HSEsol predicts that Sr2Sb2O7 (space group Fd-3m) has a volume of the unit cell (88 atoms) of 1151 Å³ and a volume per atom of 13.08 Å³.

DFT-PBEsol predicts that Sn2CuIn (space group P4/mmm) has a cell volume V of 88.82 Å³ and a number of formula units Z of 1.

SevenNet-0 (machine-learned potential) predicts that La3AgO6 (space group P2/m) has a unit cell volume of 158.7 Å³ and a number of atoms in the cell of 10.

DFT (r2SCAN) predicts that CaRhSi3 (space group I4mm) has a cell volume V of 171.2 Å³ and a number of atoms in the cell of 10.

DFT-PBE gives LaY2ScO6 (space group P3m1) a volume of the conventional unit cell (Z = 1) of 138.4 Å³.

DFT (r2SCAN) predicts that α-GdB3O6 has a unit cell volume (40 atoms) of 392.0 Å³.

r2SCAN+rVV10 predicts that CaBi2Cl2 (space group R-3m) has a unit cell volume (hexagonal axes, Z = 3) of 491.2 Å³.

rigid-ion Morse (force field) predicts that wurtzite ZnO (space group P63mc) has a volume of the unit cell of 46.52 Å³ and a number of formula units Z of 2.